Computed values

We ran DFT-r2SCAN on Pd₄CuSe₈ (space group F4̄3m) and found that its K_0 is 60 GPa. We ran DFT-r2SCAN on Ga₅Ru₆Sc (space group Cmmm) and found that its K_0 is 204 GPa. We ran DFT-r2SCAN on Ti₃MgN₄ (space group R3̄m) and found that its K_0 is 252 GPa. We ran MACE-MPA-0 (machine-learned potential) on PtPdSi2 (space group P21/m) and found that its K_0 is 164 GPa. When ZrAg₃S₄ (space group P4̄3m) is calculated with r2SCAN+rVV10, the K_0 is 27 GPa. When Ga₂Au₇Ag (space group I4/mmm) is calculated with DFT-r2SCAN, the K_0 is 121 GPa. We ran DFT-PBEsol on Ca₂GeSe₄ (space group Cmmm) and found that its K_0 is 39 GPa. When ordered Ag₂Te₀.₅S₂.₅ (space group I4/m) is calculated with DFT-r2SCAN, the K_0 is 73 GPa.